DFT results

Compound	Symmetry	Theory	Result
TiNbAuZn	Pmmm	DFT (r2SCAN)	convex hull distance ΔE_hull 85 meV per atom; cohesive energy (E_coh) 4.25 eV/atom; total density of states (TDOS) at E_F 0.71 per eV per atom; γ_bare 6.72 mJ/(mol K²); mass per unit volume 10.29 g/cc; energy of formation including the spin-orbit interaction -0.277 eV/atom
Ba2Ag2Ga3	C2/m, monoclinic	DFT (r2SCAN)	convex hull distance ΔE_hull 123 meV per atom; cohesive energy (E_coh) 2.93 eV/atom; total density of states (TDOS) at E_F 0.52 per eV per atom; γ_bare 8.54 mJ/(mol K²); mass per unit volume 6.43 g/cc
Hf4Zn3In	Pmmm, orthorhombic	DFT (r2SCAN)	convex hull distance ΔE_hull 65 meV per atom; cohesive energy (E_coh) 4.22 eV/atom; total density of states (TDOS) at E_F 0.65 per eV per atom; γ_bare 12.32 mJ/(mol K²); mass per unit volume 11.39 g/cc; energy of formation including the spin-orbit interaction -0.186 eV/atom
BiInS2	R-3m, rhombohedral	r2SCAN+rVV10	convex hull distance ΔE_hull 30 meV per atom; cohesive energy (E_coh) 3.39 eV/atom; total density of states (TDOS) at E_F 0.13 per eV per atom; γ_bare 1.24 mJ/(mol K²); mass per unit volume 6.35 g/cc; energy of formation including the spin-orbit interaction -0.536 eV/atom
CaCe2PdPt2Pb3	Amm2, orthorhombic	DFT (r2SCAN)	convex hull distance ΔE_hull 0.0 meV per atom; cohesive energy (E_coh) 4.65 eV/atom; total density of states (TDOS) at E_F 0.69 per eV per atom; γ_bare 14.67 mJ/(mol K²); mass per unit volume 11.07 g/cc; energy of formation including the spin-orbit interaction -0.855 eV/atom
Cu3Au2Al	Cmmm	DFT (r2SCAN)	convex hull distance ΔE_hull 52 meV per atom; cohesive energy (E_coh) 3.82 eV/atom; total density of states (TDOS) at E_F 0.29 per eV per atom; γ_bare 4.02 mJ/(mol K²); mass per unit volume 12.07 g/cc; energy of formation including the spin-orbit interaction -0.142 eV/atom
HgZnF5	C2/c, monoclinic	DFT (r2SCAN)	convex hull distance ΔE_hull 37 meV per atom; cohesive energy (E_coh) 2.70 eV/atom; total density of states (TDOS) at E_F 0.36 per eV per atom; γ_bare 5.95 mJ/(mol K²); mass per unit volume 6.07 g/cc; energy of formation including the spin-orbit interaction -1.803 eV/atom
RaMn2Cm2O7	I4/mmm, tetragonal	r2SCAN+U	convex hull distance ΔE_hull 21 meV per atom; total density of states (TDOS) at E_F 0.08 per eV per atom; γ_bare 0.22 ×10⁻⁴ k_B/K per atom; mass per unit volume 9.86 g/cc; total magnetization 0.00 μB per formula unit; energy of formation including the spin-orbit interaction -2.849 eV/atom
MnPd6Au2	P-1, triclinic	DFT (r2SCAN)	convex hull distance ΔE_hull 18 meV per atom; cohesive energy (E_coh) 4.06 eV/atom; total density of states (TDOS) at E_F 0.63 per eV per atom; γ_bare 13.32 mJ/(mol K²); mass per unit volume 12.93 g/cc; energy of formation including the spin-orbit interaction -0.209 eV/atom
V10Ge7	P-31m, trigonal	DFT (r2SCAN)	convex hull distance ΔE_hull 27 meV per atom; cohesive energy (E_coh) 4.72 eV/atom; total density of states (TDOS) at E_F 0.60 per eV per atom; γ_bare 24.0 mJ/(mol K²); mass per unit volume 7.06 g/cc
La4Pd12Pt	Im-3m, cubic	DFT (r2SCAN)	convex hull distance ΔE_hull 1 meV per atom; cohesive energy (E_coh) 4.95 eV/atom; total density of states (TDOS) at E_F 0.19 per eV per atom; γ_bare 7.8 mJ/(mol K²); mass per unit volume 10.45 g/cc; energy of formation including the spin-orbit interaction -0.796 eV/atom
AgCuPd2F8	P-1, triclinic	DFT (r2SCAN)	convex hull distance ΔE_hull 63 meV per atom; cohesive energy (E_coh) 3.30 eV/atom; total density of states (TDOS) at E_F 0.34 per eV per atom; γ_bare 9.6 mJ/(mol K²); mass per unit volume 5.59 g/cc
BaCa2LaIn4	R-3m, rhombohedral	DFT (r2SCAN)	convex hull distance ΔE_hull 38 meV per atom; cohesive energy (E_coh) 3.03 eV/atom; total density of states (TDOS) at E_F 0.57 per eV per atom; γ_bare 10.80 mJ/(mol K²); mass per unit volume 5.35 g/cc
Ni5Ir3	P4/mmm	DFT (r2SCAN)	convex hull distance ΔE_hull 75 meV per atom; cohesive energy (E_coh) 5.52 eV/atom; total density of states (TDOS) at E_F 1.21 per eV per atom; γ_bare 22.80 mJ/(mol K²); mass per unit volume 14.95 g/cc; energy of formation including the spin-orbit interaction 0.055 eV/atom
Y2In5Sn	Pbam, orthorhombic	DFT (r2SCAN)	convex hull distance ΔE_hull 6 meV per atom; cohesive energy (E_coh) 3.45 eV/atom; total density of states (TDOS) at E_F 0.34 per eV per atom; γ_bare 6.40 mJ/(mol K²); mass per unit volume 7.27 g/cc; energy of formation including the spin-orbit interaction -0.518 eV/atom
HfTi2Ni2Pd2As4	Pm, monoclinic	DFT (r2SCAN)	convex hull distance ΔE_hull 16 meV per atom; cohesive energy (E_coh) 4.84 eV/atom; total density of states (TDOS) at E_F 0.16 per eV per atom; γ_bare 4.3 mJ/(mol K²); mass per unit volume 8.57 g/cc; energy of formation including the spin-orbit interaction -0.775 eV/atom
Y2Ti2Fe15	R-3m	DFT (r2SCAN)	convex hull distance ΔE_hull 27 meV per atom; cohesive energy (E_coh) 4.66 eV/atom; total density of states (TDOS) at E_F 0.47 per eV per atom; γ_bare 21.1 mJ/(mol K²); mass per unit volume 6.86 g/cc
HfZr2Ni	Cmcm	DFT (r2SCAN)	convex hull distance ΔE_hull 21 meV per atom; cohesive energy (E_coh) 5.83 eV/atom; total density of states (TDOS) at E_F 1.09 per eV per atom; γ_bare 10.32 mJ/(mol K²); mass per unit volume 8.88 g/cc; energy of formation including the spin-orbit interaction -0.233 eV/atom
Sr2Cu3AlGe4	P-4m2, tetragonal	DFT (r2SCAN)	convex hull distance ΔE_hull 29 meV per atom; cohesive energy (E_coh) 3.85 eV/atom; total density of states (TDOS) at E_F 0.30 per eV per atom; γ_bare 7.1 mJ/(mol K²); mass per unit volume 6.02 g/cc
RhPtBi4	P2_1/c, monoclinic	r2SCAN+rVV10	convex hull distance ΔE_hull 51 meV per atom; cohesive energy (E_coh) 3.89 eV/atom; total density of states (TDOS) at E_F 0.65 per eV per atom; γ_bare 9.24 mJ/(mol K²); mass per unit volume 12.63 g/cc; energy of formation including the spin-orbit interaction -0.147 eV/atom
Ba2Pt5B4	C2/m, monoclinic	DFT (r2SCAN)	convex hull distance ΔE_hull 45 meV per atom; cohesive energy (E_coh) 5.80 eV/atom; total density of states (TDOS) at E_F 0.20 per eV per atom; γ_bare 5.3 mJ/(mol K²); mass per unit volume 12.06 g/cc; energy of formation including the spin-orbit interaction -0.572 eV/atom
Ba5Mg4In	P4/mmm, tetragonal	DFT (r2SCAN)	convex hull distance ΔE_hull 49 meV per atom; cohesive energy (E_coh) 2.09 eV/atom; total density of states (TDOS) at E_F 0.77 per eV per atom; γ_bare 18.2 mJ/(mol K²); mass per unit volume 3.62 g/cc
CsAmS4	P4/nbm, tetragonal	r2SCAN+rVV10	convex hull distance ΔE_hull 13 meV per atom; cohesive energy (E_coh) 3.92 eV/atom; total density of states (TDOS) at E_F 0.48 per eV per atom; γ_bare 6.84 mJ/(mol K²); mass per unit volume 5.39 g/cc; energy of formation including the spin-orbit interaction -1.318 eV/atom
ordered Hf1.5Zr0.5Ni	Fmm2, orthorhombic	DFT (r2SCAN)	convex hull distance ΔE_hull 26 meV per atom; cohesive energy (E_coh) 6.00 eV/atom; total density of states (TDOS) at E_F 0.74 per eV per atom; γ_bare 5.19 mJ/(mol K²); mass per unit volume 11.53 g/cc; energy of formation including the spin-orbit interaction -0.322 eV/atom
Hf3SnC	Cmcm, orthorhombic	DFT (r2SCAN)	convex hull distance ΔE_hull 0.0 meV per atom; cohesive energy (E_coh) 6.71 eV/atom; total density of states (TDOS) at E_F 0.41 per eV per atom; γ_bare 4.90 mJ/(mol K²); mass per unit volume 12.17 g/cc; energy of formation including the spin-orbit interaction -0.722 eV/atom
Ti12PtIn3	P4/mmm	DFT (r2SCAN)	convex hull distance ΔE_hull 43 meV per atom; cohesive energy (E_coh) 4.60 eV/atom; total density of states (TDOS) at E_F 0.50 per eV per atom; γ_bare 18.9 mJ/(mol K²); mass per unit volume 6.39 g/cc; energy of formation including the spin-orbit interaction -0.282 eV/atom
Ta2FeRu	Fm-3m, cubic	DFT (r2SCAN)	convex hull distance ΔE_hull 41 meV per atom; cohesive energy (E_coh) 6.95 eV/atom; total density of states (TDOS) at E_F 0.53 per eV per atom; γ_bare 5.00 mJ/(mol K²); mass per unit volume 14.18 g/cc; energy of formation including the spin-orbit interaction -0.242 eV/atom
Mn2Fe2IrPtAl2	P-4m2	DFT (r2SCAN)	convex hull distance ΔE_hull 108 meV per atom; cohesive energy (E_coh) 4.95 eV/atom; total density of states (TDOS) at E_F 0.41 per eV per atom; γ_bare 7.76 mJ/(mol K²); mass per unit volume 10.16 g/cc; energy of formation including the spin-orbit interaction -0.472 eV/atom
Ca2Pt5Be4	Fmmm	DFT (r2SCAN)	convex hull distance ΔE_hull 17 meV per atom; cohesive energy (E_coh) 5.21 eV/atom; total density of states (TDOS) at E_F 0.24 per eV per atom; γ_bare 6.3 mJ/(mol K²); mass per unit volume 10.53 g/cc; energy of formation including the spin-orbit interaction -0.845 eV/atom
Ti4SnC2Se	P-6m2	DFT (r2SCAN)	convex hull distance ΔE_hull 6 meV per atom; cohesive energy (E_coh) 5.97 eV/atom; total density of states (TDOS) at E_F 0.42 per eV per atom; γ_bare 7.84 mJ/(mol K²); mass per unit volume 6.05 g/cc; energy of formation including the spin-orbit interaction -1.004 eV/atom
Sr2RhAg	P4/mmm, tetragonal	DFT (r2SCAN)	convex hull distance ΔE_hull 83 meV per atom; cohesive energy (E_coh) 3.16 eV/atom; total density of states (TDOS) at E_F 0.29 per eV per atom; γ_bare 2.72 mJ/(mol K²); mass per unit volume 6.12 g/cc
ScV2	I4/mmm	DFT (r2SCAN)	convex hull distance ΔE_hull 104 meV per atom; cohesive energy (E_coh) 4.35 eV/atom; total density of states (TDOS) at E_F 1.27 per eV per atom; γ_bare 9.00 mJ/(mol K²); mass per unit volume 4.67 g/cc